Calculated properties

The (001) surface of Ba4SrSn5O15 [P4/mmm] (ending in BaO over SnO2, BaO, SnO2 and SrO and, on the other side, ending in SnO2 over BaO, SnO2, BaO, SnO2 and SrO) was studied in r²SCAN, where its average surface energy of the two slab faces equals 1.20 J m-2, its height of occupied surface states above the valence-band maximum (VBM) equals 0.21 eV, its lowest empty surface level below the bottom of the conduction band equals 0.80 eV and its isotropic part of the mean tensile surface stress equals 2.2 N/m.
AgPt2O6 [P-31m, no. 162] was studied in HSE, where its calculated band gap equals 0.0 eV.
Within r²SCAN, KScH2As2O8 [C2/c] (at 300 K) is found to have a phononic part of the thermal conductivity of 1.3 W/(m·K), a k_L (no isotope scattering) of 1.3 W/(m·K), a lattice thermal conductivity of a polycrystal with 100 nm grains of 1.3 W/(m·K), a phonon thermal diffusivity D_ph of 0.65 mm²/s and a C_V/V of 2.01 MJ/(m³ K).
Ba6PdP2 [C2/m] was studied in r2SCAN+rVV10, where its Pugh's ratio B/G equals 2.21, its longitudinal sound velocity equals 2.39 km/s, its transverse wave speed c_T equals 1.27 km/s, its Debye-averaged speed of sound equals 1.42 km/s, its T_Debye equals 117 K and its minimum lattice thermal conductivity equals 0.21 W/(m·K).
Within PBE0, the O(F)–La(Ca) complex in fluorite CaF2 (remark: the host may rearrange around La_Ca–O_F(-2); the host may rearrange around La_Ca(-1)) is found to have a binding energy (La(Ca)^- + O(F)^- -> (La(Ca)–O(F))^2-, positive = bound) of 0.07 eV.
Within MACE-MPA-0 (machine-learned potential), ZrNi4Sn [F-43m, no. 216] (remark: without LO-TO splitting) is found to have a highest-frequency Γ mode without LO–TO splitting of 311 cm⁻¹.
LaMgON [Pca21, no. 29] was studied in r²SCAN, where its convex hull distance ΔE_hull equals 87 meV per atom, its E_coh equals 5.48 eV atom⁻¹ and its theoretical density equals 5.10 g/cm³.
The (010) face of CaGe [Cmcm, no. 63] (outermost layer Ca, subsurface Ge) was studied in r²SCAN, where its workfunction equals 2.0 eV.
Within r2SCAN+rVV10, Sr2Pd [C2/m, no. 12] is found to have a spectral reflectance R(λ) at 450 nm of 41 %, a spectral reflectance R(λ) at 550 nm of 51 %, a spectral reflectance R(λ) at 633 nm of 59 % and a spectral reflectance R(λ) at 650 nm of 59 %.
Within HSE, the Ti 2p3/2 core level of Zn2Ti3O8 [P4332] is found to have a binding energy E_B (E_VBM = 0) of 455.00 eV.
C13H9CdNO4 [C2/c, no. 15] was studied in r2SCAN+rVV10, where its electric field gradient V_zz at N equals -6.84 ×10²¹ V/m², its electric field gradient asymmetry η at the nitrogen nucleus equals 0.17, its magnitude of C_Q(N) equals 3.38 MHz, its position of the highest-frequency peak in the nitrogen NQR spectrum equals 2.68 MHz, its electric field gradient V_zz at Cd equals 9.62 ×10²¹ V/m² and its electric field gradient asymmetry η at the cadmium nucleus equals 0.74.
LaYCoCu [Amm2, no. 38] was studied in r²SCAN, where its spectral reflectance R(λ) at 450 nm equals 49 %, its spectral reflectance R(λ) at 550 nm equals 55 %, its spectral reflectance R(λ) at 633 nm equals 56 % and its spectral reflectance R(λ) at 650 nm equals 56 %.
Within HSE, BaRu2O6 [P-31m, no. 162] is found to have an electronic contribution to the dielectric constant of 6.19, a refr. index of 2.49, a birefringence Δn of 0.909, a below-gap reflectance of 0.182 and a high-frequency polarizability α_∞ of 20.3 Å³ per formula unit.
Mg2PdPt [Cmmm, no. 65] was studied in r²SCAN, where its L* value equals 83, its CIELAB a* equals 4, its b* value equals 3 and its C* (CIELAB color) equals 4.
The (100) face of AgAu5 [C2/m, no. 12] was studied in r²SCAN, where its surface energy per unit area equals 0.9 J m-2.
AgZnGaS3 [Cm, no. 8] (-2% biaxial strain in the (001) plane) was studied in HLE17, where its electron effective mass equals 0.25 m0.
LaZn3As3 [Ama2, no. 40] was studied in r²SCAN, where its average Bader volume per La atom equals 21.9 Å3, its average Bader volume per Zn atom equals 16.0 Å3 and its average Bader volume per As atom equals 28.8 Å3.
Within r2SCAN+rVV10, the (021) face of C2H4LiO5P [P21/c, no. 14] (outermost layer H, subsurface a half-occupied layer of H, LiO and 2 O) is found to have a height of occupied surface states above the valence-band maximum (VBM) of 0.33 eV, a lowest empty surface level below the bottom of the conduction band of 0.33 eV and an isotropic part of the surface stress tensor (positive for tension) of -0.2 N/m.
WIr2Co [I4/mmm, no. 139] was studied in rVV10+SOC (remark: doubtful: it includes the strain energy of another functional's geometry), where its relative energy vs. the Amm2 polymorph equals 26.22 meV per atom.
La2CoIn [P4/mmm, no. 123] was studied in r²SCAN, where its spectral reflectance R(λ) at 450 nm equals 58 %, its spectral reflectance R(λ) at 550 nm equals 58 %, its spectral reflectance R(λ) at 633 nm equals 57 % and its spectral reflectance R(λ) at 650 nm equals 56 %.
Within GGA-PBEsol, In3BPSb3 [R3m, no. 160] (on the lattice of In3BAsSb3) is found to have an average DOS within approximately ±0.2 eV of the Fermi level of 0.109 states/eV per atom.
Within r²SCAN, YMgZn2 [P63/mmc] is found to have an imaginary part of the interband dielectric function at 3 eV of 15 and an imaginary part of the interband dielectric function at 5 eV of 4.9.
Fe6Al2C [Fm-3m] (double counting: fixed, bands: r2scan, kelvin: 600) was studied in r2SCAN+DMFT at 600 K with a fixed double counting, where its DMFT magnetic-ion character of the band-edge states (lesser of the two edge values, 0 if there is no gap or a broad band defines it) equals 0.00 %.
Cs2CeCl6 [P-3m1, no. 164] was studied in r2SCAN+rVV10, where its bulk modulus B_0 equals 18 GPa.
Within r2SCAN+rVV10, the Mg_Te + Te_Mg antisite pair in wurtzite MgTe (charge: 0) (remark: ends as another defect, in which an exchanged atom lies far from the site that it was given) is found to have an antisite pair formation energy (nearby sites) of 7.77 eV.
KNaBeGeCl6 [R3, no. 146] (+1% biaxial strain in the (0001) plane) was studied in DD-r2SCANH, where its calculated lowest direct bandgap equals 7.223 eV.
Ru5Co2Ni5 [C2/m] was studied in PET-OMat-S (machine-learned potential) (remark: without LO-TO splitting), where its highest-frequency Γ mode without LO–TO splitting equals 269 cm⁻¹.
Within HSE, FeGe2 [C2/m, no. 12] is found to have a magnetic moment of 0.4 μB per atom.
The (011) face of Ga2VO4 [Imma, no. 74] (outermost layer a half-occupied layer of Ga, subsurface Ga and O) was studied in r²SCAN, where its local moment on the vanadium atoms nearest the surface equals 1.42 μ_B.
Within MACE-MPA-0 (machine-learned potential), Ta7WN8 [P-3m1, no. 164] (remark: doubtful) is found to have an alloy formation enthalpy from the P63mc parent compounds WN and TaN of 1.519 meV per atom.
BeSiO3 [Cc, no. 9] (temperature: 300) was studied in r²SCAN, where its c-axis lattice thermal conductivity at 300 K from the Boltzmann transport equation with r2SCAN equals 30.75 W/(m·K).
BaPdZn2 [Cmcm, no. 63] was studied in OFR2, where its average DOS within approximately ±0.2 eV of the Fermi level equals 0.486 states/eV per atom.